Task: estimate the r²SCAN with HSE06 band edges result for Li on Cd's site in AgCd2AlO4 (I-42m) (remark: further charges may be stable).
Answer: zero phonon line (electron capture at charge 0) 0.50 eV, relaxation energy (electron capture at charge 0) 0.60 eV, mean phonon energy (electron capture at charge 0) 50 meV, lower bound on the Huang Rhys factor (electron capture at charge 0) 11.9 and classical barrier to nonradiative capture (electron capture at charge 0) 0.00 eV

Q: What does r²SCAN with HSE06 band edges give for a hydrogen self-interstitial (H_i) in Rb3PdH5 (P4/mbm)?
A: The zero phonon line (hole capture at charge -1) is 2.42 eV, the relaxation energy (hole capture at charge -1) is 0.79 eV, the mean phonon energy (hole capture at charge -1) is 104 meV, the classical barrier to nonradiative capture (hole capture at charge -1) is 0.83 eV, the emission peak if radiative (hole capture at charge -1) is 1.63 eV and the emission width at 300 K (hole capture at charge -1) is 0.69 eV.

Task: estimate the r²SCAN with HSE06 band edges result for lithium on the strontium site (Li_Sr) in Sr2(NO3)(OH)3 (P-62m) (remark: further charges may be stable).
Answer: zero phonon line (electron capture at charge 0) 2.84 eV, relaxation energy (electron capture at charge 0) 1.25 eV, mean phonon energy (electron capture at charge 0) 78 meV, lower bound on the Huang Rhys factor (electron capture at charge 0) 16.2, classical barrier to nonradiative capture (electron capture at charge 0) 0.51 eV and emission peak if radiative (electron capture at charge 0) 1.59 eV

Q: What does r²SCAN with HSE06 band edges give for a tin monovacancy (V_Sn) in Ag2BeSnS4 (I-4) (remark: further charges may be stable)?
A: The zero phonon line (hole capture at charge -1) is 1.04 eV.

Task: estimate the r²SCAN with HSE06 band edges result for a magnesium monovacancy (V_Mg) in Mg3ZnO4 (P-43m).
Answer: zero phonon line (electron capture at charge -1) 1.36 eV, relaxation energy (electron capture at charge -1) 0.87 eV, mean phonon energy (electron capture at charge -1) 61 meV, lower bound on the Huang Rhys factor (electron capture at charge -1) 14.4 and classical barrier to nonradiative capture (electron capture at charge -1) 0.07 eV

Q: What does r²SCAN+rVV10 with HSE06 band edges give for nickel on the lithium site (Ni_Li) in chalcopyrite LiAlTe2 (remark: further charges may be stable)?
A: The zero phonon line (electron capture at charge +1) is 2.17 eV, the relaxation energy (electron capture at charge +1) is 0.22 eV, the mean phonon energy (electron capture at charge +1) is 30 meV, the lower bound on the Huang Rhys factor (electron capture at charge +1) is 7.3, the classical barrier to nonradiative capture (electron capture at charge +1) is 4.37 eV and the emission peak if radiative (electron capture at charge +1) is 1.95 eV.

Task: estimate the r²SCAN with HSE06 band edges result for interstitial O in LiNbO3-type ZnSnO3 (R3c).
Answer: zero phonon line (electron capture at charge +1) 1.80 eV, relaxation energy (electron capture at charge +1) 1.05 eV, mean phonon energy (electron capture at charge +1) 67 meV, lower bound on the Huang Rhys factor (electron capture at charge +1) 15.7, classical barrier to nonradiative capture (electron capture at charge +1) 0.13 eV and emission peak if radiative (electron capture at charge +1) 0.74 eV

Task: estimate the HSE06 result for hafnium on the zinc site (Hf_Zn) in ZnTe.
Answer: zero phonon line (electron capture at charge +2) 1.32 eV, relaxation energy (electron capture at charge +2) 0.18 eV, mean phonon energy (electron capture at charge +2) 20 meV, lower bound on the Huang Rhys factor (electron capture at charge +2) 8.8, classical barrier to nonradiative capture (electron capture at charge +2) 1.81 eV and emission peak if radiative (electron capture at charge +2) 1.14 eV

Task: estimate the r²SCAN with HSE06 band edges result for N vacancy in Li8N2Se (I41md).
Answer: zero phonon line (electron capture at charge +2) 1.76 eV, relaxation energy (electron capture at charge +2) 0.69 eV, mean phonon energy (electron capture at charge +2) 58 meV, lower bound on the Huang Rhys factor (electron capture at charge +2) 11.9, classical barrier to nonradiative capture (electron capture at charge +2) 0.42 eV and emission peak if radiative (electron capture at charge +2) 1.07 eV

Q: What does r²SCAN+rVV10 with HSE06 band edges give for fluorine on the oxygen site (F_O) in C15H13ClN2O2S (P-1) (2i site at (0.43, 0.43, 0.11))?
A: The zero phonon line (electron capture at charge +1) is 2.11 eV, the relaxation energy (electron capture at charge +1) is 0.29 eV, the mean phonon energy (electron capture at charge +1) is 149 meV, the emission peak if radiative (electron capture at charge +1) is 1.82 eV and the emission width at 300 K (electron capture at charge +1) is 0.49 eV.

Task: estimate the r²SCAN with HSE06 band edges result for a hydrogen interstitial (H_i) in Ca2V2O7 (C2/m).
Answer: zero phonon line (hole capture at charge 0) 3.34 eV, relaxation energy (hole capture at charge 0) 0.91 eV, emission peak if radiative (hole capture at charge 0) 2.43 eV and emission width at 300 K (hole capture at charge 0) 0.71 eV

Q: What does r²SCAN with HSE06 band edges give for Co on Cd's site in CdCN2 (R-3m)?
A: The zero phonon line (hole capture at charge -1) is 2.88 eV, the relaxation energy (hole capture at charge -1) is 0.47 eV, the mean phonon energy (hole capture at charge -1) is 117 meV and the emission peak if radiative (hole capture at charge -1) is 2.41 eV.